Calculated properties

When the point defect F_S in PdTa2S6 [#12] (Wyckoff site 4i, x = 0.34, y = 0, z = 0.46) is calculated with r2SCAN+rVV10 with HSE06 band edges, the (+1/0) level relative to the valence band maximum is 0.29 eV and the donor ionization energy (+1/0) is 0.02 eV. We ran r2SCAN with HSE06 band edges on the point defect N_i in MgCN2 [#194] and found that its (+1/0) level relative to the valence band maximum is 0.58 eV, its donor ionization energy (+1/0) is 4.38 eV, its acceptor ionization energy (0/−1) is 2.46 eV, its (0/−1) level's depth below the conduction band minimum is 2.51 eV, its (−1/−2) level relative to the valence band maximum is 4.03 eV and its (−1/−2) level's depth below the conduction band minimum is 0.94 eV. When N on P's site next to O on P's site in zinc-blende GaP [F-43m] is calculated with r2SCAN, the (+1/0) level relative to the valence band maximum is 0.97 eV and the acceptor ionization energy (0/−1) is 1.12 eV. We ran DD-RSH-CAM on the point defect Cd_Ag in AgPO3 [#14] and found that its (+1/−1) level relative to the valence band maximum is 4.96 eV and its (+1/−1) level's depth below the conduction band minimum is 1.03 eV. When the point defect v_O in Ca2BiO6As [#36] (site multiplicity 8, Wyckoff letter b, coordinates 0.15, 0.5, 0.75) is calculated with HSE06, the (+2/0) level relative to the valence band maximum is 2.41 eV and the (+2/0) level's depth below the conduction band minimum is 2.12 eV. When the point defect v_S in Bi3AcS6 [#11] (Wyckoff position 2e at (0.1, 0.25, 0.93)) is calculated with r2SCAN+rVV10 with HSE06 band edges (remark: further charges may be stable), the (+2/0) level relative to the valence band maximum is 1.11 eV and the (+2/0) level's depth below the conduction band minimum is 0.93 eV. When the point defect Si_V in tetragonal VLaO4 [#141] is calculated with HSE06 (remark: further charges may be stable), the acceptor ionization energy (0/−1) is 1.05 eV and the (0/−1) level's depth below the conduction band minimum is 3.54 eV. When the point defect Ge_i in α-PbO2-type GeO2 is calculated with HSE06 (remark: further charges may be stable), the (+4/+3) level relative to the valence band maximum is 3.29 eV, the (+4/+3) level's depth below the conduction band minimum is 0.69 eV, the (+1/0) level relative to the valence band maximum is 3.96 eV and the donor ionization energy (+1/0) is 0.02 eV. We ran r2SCAN+rVV10 with HSE06 band edges on O on Se's site in AgInP2Se6 [P-31c] and found that its (+1/0) level relative to the valence band maximum is 0.08 eV and its donor ionization energy (+1/0) is 1.37 eV. We ran HSE06 on the point defect v_Si in MgSi2B12 [#62] (on the 4c site with fractional coordinates (0.08, 0.25, 0.87)) and found that its (−2/−3) level relative to the valence band maximum is 2.03 eV and its (−2/−3) level's depth below the conduction band minimum is 0.61 eV. When Mg on Sc's site in zircon-type ScAsO4 [I41/amd] is calculated with r2SCAN with HSE06 band edges, the acceptor ionization energy (0/−1) is 1.10 eV and the (0/−1) level's depth below the conduction band minimum is 4.90 eV. We ran DD-RSH-CAM on interstitial H in ZnV2O6 [Pbcn] and found that its (+1/0) level relative to the valence band maximum is 2.24 eV and its donor ionization energy (+1/0) is 1.96 eV.